DFT results

crystal; symmetry; theory; remark; result
zinc azide; C2, monoclinic; r²SCAN; signs depend on the cell's orientation; "optical-phonon contribution to the Pockels tensor element r22 -1.33 pm/V; optical-phonon contribution to the Pockels tensor element r43 -1.10 pm/V; optical-phonon contribution to the Pockels tensor element r52 -0.97 pm/V; optical-phonon contribution to the Pockels tensor element r12 -0.03 pm/V; optical-phonon contribution to the Pockels tensor element r63 -0.67 pm/V; optical-phonon contribution to the Pockels tensor element r41 -0.60 pm/V"
LiI; P63mc; r2SCAN and r2SCAN+rVV10; signs depend on the cell's orientation; "optical-phonon contribution to the Pockels tensor element r33 1.23 pm/V; optical-phonon contribution to the Pockels tensor element r13 -0.48 pm/V; optical-phonon contribution to the Pockels tensor element r51 -0.40 pm/V"
In2ZnTeSe3; P1, triclinic; r2SCAN and r2SCAN+rVV10; signs depend on the cell's orientation; "optical-phonon contribution to the Pockels tensor element r63 0.92 pm/V; optical-phonon contribution to the Pockels tensor element r52 0.39 pm/V; optical-phonon contribution to the Pockels tensor element r41 0.28 pm/V; optical-phonon contribution to the Pockels tensor element r13 0.44 pm/V; optical-phonon contribution to the Pockels tensor element r43 0.45 pm/V; optical-phonon contribution to the Pockels tensor element r22 0.45 pm/V"
AlInCu2SeS3; P1, triclinic; r²SCAN; signs depend on the cell's orientation; "optical-phonon contribution to the Pockels tensor element r23 -0.10 pm/V; optical-phonon contribution to the Pockels tensor element r42 -0.20 pm/V; optical-phonon contribution to the Pockels tensor element r41 -1.16 pm/V; optical-phonon contribution to the Pockels tensor element r52 -1.16 pm/V; optical-phonon contribution to the Pockels tensor element r63 -1.12 pm/V; optical-phonon contribution to the Pockels tensor element r22 -0.10 pm/V"
silver cyanide; R3m, rhombohedral; r2SCAN and r2SCAN+rVV10; signs depend on the cell's orientation; "optical-phonon contribution to the Pockels tensor element r22 -1.54 pm/V; optical-phonon contribution to the Pockels tensor element r51 1.27 pm/V; optical-phonon contribution to the Pockels tensor element r33 0.43 pm/V; optical-phonon contribution to the Pockels tensor element r13 0.14 pm/V"
AsS2; P21; r2SCAN and r2SCAN+rVV10; signs depend on the cell's orientation; "optical-phonon contribution to the Pockels tensor element r22 -0.58 pm/V; optical-phonon contribution to the Pockels tensor element r12 -0.23 pm/V; optical-phonon contribution to the Pockels tensor element r32 -0.34 pm/V; optical-phonon contribution to the Pockels tensor element r43 -0.31 pm/V; optical-phonon contribution to the Pockels tensor element r61 -0.13 pm/V; optical-phonon contribution to the Pockels tensor element r41 0.18 pm/V"
LiInS2; Pna21; r²SCAN; signs depend on the cell's orientation; "optical-phonon contribution to the Pockels tensor element r33 0.21 pm/V; optical-phonon contribution to the Pockels tensor element r23 0.26 pm/V; optical-phonon contribution to the Pockels tensor element r51 0.11 pm/V; optical-phonon contribution to the Pockels tensor element r13 -0.07 pm/V; optical-phonon contribution to the Pockels tensor element r42 -0.04 pm/V"
AuAg5F4; Cm, monoclinic; r²SCAN; signs depend on the cell's orientation; "optical-phonon contribution to the Pockels tensor element r31 -1.68 pm/V; optical-phonon contribution to the Pockels tensor element r11 -0.63 pm/V; optical-phonon contribution to the Pockels tensor element r53 -0.56 pm/V; optical-phonon contribution to the Pockels tensor element r21 0.89 pm/V; optical-phonon contribution to the Pockels tensor element r23 -0.60 pm/V; optical-phonon contribution to the Pockels tensor element r33 1.43 pm/V"
defect chalcopyrite In2HgTe4; -; r2SCAN and r2SCAN+rVV10; signs depend on the cell's orientation; "optical-phonon contribution to the Pockels tensor element r41 -1.69 pm/V; optical-phonon contribution to the Pockels tensor element r63 -0.75 pm/V; optical-phonon contribution to the Pockels tensor element r51 0.19 pm/V; optical-phonon contribution to the Pockels tensor element r13 0.01 pm/V"
epsilon-gallium telluride; -; r2SCAN and r2SCAN+rVV10; signs depend on the cell's orientation; optical-phonon contribution to the Pockels tensor element r22 -0.08 pm/V